Calculated properties

| crystal | symmetry | theory | result |
|---|---|---|---|
| LaTh3As4 | Cmmm | r²SCAN+rVV10 | energy above hull 3 meV/atom; cohesive energy 6.11 eV/atom; states at Fermi level 0.51 per eV per atom; unenhanced Sommerfeld coefficient 9.68 mJ/(mol K²); density 8.59 g/cm³; formation energy with spin-orbit coupling -1.672 eV/atom |
| FePdAu | I4mm | r²SCAN | energy above hull 44 meV/atom; cohesive energy 4.13 eV/atom; states at Fermi level 0.73 per eV per atom; unenhanced Sommerfeld coefficient 5.16 mJ/(mol K²); density 13.25 g/cm³; formation energy with spin-orbit coupling -0.076 eV/atom |
| Cu4PtO5 | P2/m | r²SCAN | energy above hull 12 meV/atom; cohesive energy 4.27 eV/atom; states at Fermi level 0.28 per eV per atom; unenhanced Sommerfeld coefficient 6.7 mJ/(mol K²); density 7.85 g/cm³; formation energy with spin-orbit coupling -0.720 eV/atom |
| YPdAl4 | Cmcm | r²SCAN | energy above hull 42 meV/atom; cohesive energy 4.40 eV/atom; states at Fermi level 0.31 per eV per atom; unenhanced Sommerfeld coefficient 4.38 mJ/(mol K²); density 4.60 g/cm³ |